formula  symmetry  functional  ħω_p (intraband, unscreened) [eV]  lowest principal unscreened plasma frequency [eV]  lowest-energy plasmon [eV]  Q$_{LSP}$ (−ε′/ε″) at 633 nm  solar absorptance of an opaque sample [%]  fraction of daylight transmitted by a 10-nm-thick film [%]
La$_2$RuGa  P2$_1$/m, monoclinic  r²SCAN  3.09  2.74  12.28  0.12  39  22
Ca$_2$AuBi  P4/mmm, tetragonal  r2SCAN+rVV10  4.25  2.33  11.18  0.52  38  32
ZrPtZn$_2$  Cmcm, orthorhombic  r²SCAN  4.06  3.73  14.86  0.08  39  23
Nb$_3$Au  P4/mmm, tetragonal  r²SCAN  5.12  4.90  12.79  0.10  36  17